Computed values

Formula, Space group, Functional, Result
inverse trirutile Mn₂TeO₆, P2₁/c, r2SCAN, volume of the unit cell (72 atoms) 771.8 Å³
YIrSi, F4̄3m, r2SCAN, conventional cell volume (Z = 4) 247.6 Å³; volume per atom 20.63 Å³
LaZnSbS, P4/nmm, r2SCAN+rVV10, unit-cell volume (8 atoms) 199.9 Å³
GdCuSb2, P4/nmm, r2SCAN, cell volume (8 atoms) 185.2 Å³
In2AlBi3, Cm, MS1, cell volume V (Z = 2) 336.9 Å³; volume per atom 28.07 Å³
Mg₃Sc₆HfTi₂, Cmmm, PET-MAD-S 1.6 (machine-learned potential), volume of the conventional unit cell 545.7 Å³; number of formula units Z 2
Fe₃Co₂Ni₇, P4̄m2, MACE-MPA-0 (machine-learned potential), volume of the unit cell (Z = 1) 134.4 Å³
In4AlP2Sb3, Imm2, SOGGA, volume of the unit cell 583.9 Å³; number of formula units Z 2
CoNi₃Si₈, C2/m, GFN1-xTB (tight binding), unit-cell volume 348.9 Å³; number of formula units Z 2
Cr₃Mo₃Sn₂, R3̄, r2SCAN, conventional cell volume (hexagonal axes) 723.9 Å³; number of formula units Z 6
V₂NSb, P6₃/mmc, PBEsol, unit-cell volume 104.3 Å³; number of atoms in the cell 8
YAl₅N₆, P3m1, PBE, cell volume V (12 atoms) 141.5 Å³
double perovskite Cs₂AgInF₆, -, PBEsol, volume of the conventional unit cell (Z = 4) 732.3 Å³
CdZn₂O₃, P31m, PET-OMAD-S (machine-learned potential), volume of the conventional unit cell (12 atoms) 157.6 Å³; volume per atom 13.13 Å³
Ga₃Al₂P₂Sb₃, R3m, PET-OMAD-S (machine-learned potential), "conventional cell volume (hexagonal axes, 30 atoms) 749.6 Å³"
Hf₂Zr₂SiC₂, Cmcm, PET-MAD-S 1.6 (machine-learned potential), volume of the unit cell (Z = 4) 439.9 Å³